C19H14Cl2O2 (P-1); r2SCAN+rVV10; average volume of carbon atoms by Bader partitioning: 10.4 Å³; average volume of hydrogen atoms by Bader partitioning: 6.0 Å³; average volume of oxygen atoms by Bader partitioning: 13.4 Å³; average volume of chlorine atoms by Bader partitioning: 31.2 Å³
Sr6Sn2Si (P-62m); r²SCAN; average volume of strontium atoms by Bader partitioning: 24.3 Å³; average volume of tin atoms by Bader partitioning: 64.1 Å³; average volume of silicon atoms by Bader partitioning: 57.5 Å³
Nb6FeNi intermetallic (Pm-3); r²SCAN; average volume of niobium atoms by Bader partitioning: 16.4 Å³; average volume of iron atoms by Bader partitioning: 16.4 Å³; average volume of nickel atoms by Bader partitioning: 16.7 Å³
CoGdTeO6 (P-31c); r2SCAN+U; average volume of gadolinium atoms by Bader partitioning: 14.9 Å³; average volume of cobalt atoms by Bader partitioning: 7.2 Å³; average volume of tellurium atoms by Bader partitioning: 8.4 Å³; average volume of oxygen atoms by Bader partitioning: 13.1 Å³
Sc4IrZn2Al intermetallic (R-3m); r²SCAN; average volume of scandium atoms by Bader partitioning: 11.5 Å³; average volume of iridium atoms by Bader partitioning: 31.0 Å³; average volume of zinc atoms by Bader partitioning: 21.4 Å³; average volume of aluminum atoms by Bader partitioning: 25.3 Å³
ZrAgCsSe2S (P2_1/m); r2SCAN+rVV10; average volume of cesium atoms by Bader partitioning: 36.5 Å³; average volume of silver atoms by Bader partitioning: 19.0 Å³; average volume of zirconium atoms by Bader partitioning: 13.4 Å³; average volume of selenium atoms by Bader partitioning: 33.3 Å³; average volume of sulfur atoms by Bader partitioning: 28.3 Å³
C6H11NO2 (P2_1/c); r2SCAN+rVV10; average volume of carbon atoms by Bader partitioning: 7.5 Å³; average volume of hydrogen atoms by Bader partitioning: 5.5 Å³; average volume of oxygen atoms by Bader partitioning: 16.9 Å³; average volume of nitrogen atoms by Bader partitioning: 13.1 Å³
monoclinic Mo3Gd2O12; r²SCAN; average volume of gadolinium atoms by Bader partitioning: 14.1 Å³; average volume of molybdenum atoms by Bader partitioning: 9.7 Å³; average volume of oxygen atoms by Bader partitioning: 14.5 Å³
La3Ir2Ga3 intermetallic (Cmcm); r²SCAN; average volume of lanthanum atoms by Bader partitioning: 23.2 Å³; average volume of iridium atoms by Bader partitioning: 26.5 Å³; average volume of gallium atoms by Bader partitioning: 20.6 Å³
C6H3Cl3O (P2_1/c); r2SCAN+rVV10; average volume of carbon atoms by Bader partitioning: 9.3 Å³; average volume of hydrogen atoms by Bader partitioning: 4.8 Å³; average volume of oxygen atoms by Bader partitioning: 15.5 Å³; average volume of chlorine atoms by Bader partitioning: 28.8 Å³
Y6As3P2Te (C2/m); r²SCAN; average volume of yttrium atoms by Bader partitioning: 15.6 Å³; average volume of arsenic atoms by Bader partitioning: 33.8 Å³; average volume of phosphorus atoms by Bader partitioning: 32.6 Å³; average volume of tellurium atoms by Bader partitioning: 37.5 Å³
Ag3SbSe2S2 (C2); r2SCAN+rVV10; average volume of silver atoms by Bader partitioning: 21.4 Å³; average volume of antimony atoms by Bader partitioning: 20.9 Å³; average volume of selenium atoms by Bader partitioning: 29.1 Å³; average volume of sulfur atoms by Bader partitioning: 25.5 Å³
CaGeBr4 (C2/m); r2SCAN+rVV10; average volume of calcium atoms by Bader partitioning: 13.6 Å³; average volume of germanium atoms by Bader partitioning: 17.8 Å³; average volume of bromine atoms by Bader partitioning: 37.9 Å³
CsRbNaBi intermetallic (P-3m1); r2SCAN+rVV10; average volume of cesium atoms by Bader partitioning: 44.3 Å³; average volume of rubidium atoms by Bader partitioning: 34.6 Å³; average volume of sodium atoms by Bader partitioning: 15.1 Å³; average volume of bismuth atoms by Bader partitioning: 81.0 Å³
CrRu6Ga5 intermetallic (Immm); r²SCAN; average volume of chromium atoms by Bader partitioning: 9.7 Å³; average volume of ruthenium atoms by Bader partitioning: 16.3 Å³; average volume of gallium atoms by Bader partitioning: 10.9 Å³
K3ZnNO3Cl4 (Pnma); r²SCAN; average volume of potassium atoms by Bader partitioning: 20.9 Å³; average volume of zinc atoms by Bader partitioning: 12.3 Å³; average volume of nitrogen atoms by Bader partitioning: 5.8 Å³; average volume of chlorine atoms by Bader partitioning: 35.0 Å³; average volume of oxygen atoms by Bader partitioning: 15.8 Å³